Calculated properties

We ran r2SCAN+rVV10 on CuGaGeS4 in I-4 and found that its total magnetic moment is 0.00 μB per formula unit.
When cubic Rb₂NaMoF₆ in Fm3̄m is calculated with r2SCAN+U, the magnetic moment is 3.0 μB per formula unit.
When rhombohedral PtPdCo₃Ni in R3m is calculated with r2SCAN (remark: another spin order may be lower), the total magnetic moment is 7.18 μB per formula unit.
When trigonal Re₄Se₅Te₃ in P3m1 is calculated with LDA, the total spin moment per formula unit is 0.00 μB.
We ran r2SCAN on NbMoO2 in R-3m and found that its total magnetic moment is 0.00 μB/formula unit.
We ran r2SCAN on L10 iron palladium and found that its net magnetic moment per f.u. is 3.46 μ_B.
We ran r2SCAN on Li2Dy3Ga9 in Immm (remark: 4f moments left out) and found that its net magnetic moment per f.u. is 0.00 μ_B.
We ran PBEsol on orthorhombic RhCuSi in Pnma and found that its magnetic moment is 0.00 μB/formula unit.
We ran r2SCAN+rVV10 on Hg4SeS3 in Pmn21 and found that its total magnetic moment is 0.00 μB/formula unit.
When rhombohedral Th₂Pd₅In₄ in R3m is calculated with r2SCAN, the total magnetic moment is 0.00 μB/formula unit.
We ran PBEsol on CePt2RhB in P4/mmm (remark: another spin order may be lower) and found that its magnetic moment is 0.66 μB per formula unit.
When monoclinic Li₂Cu₂F₇ in Cc is calculated with r2SCAN, the magnetic moment is 0.00 μB/formula unit.